Computed values

| Formula | Symmetry | Functional | Remark | Magnetic moment [μB per formula unit] |
|---|---|---|---|---|
| FeO₃V | R3c | r2SCAN+rVV10 | other calculations of this phase find no net moment | 5.80 |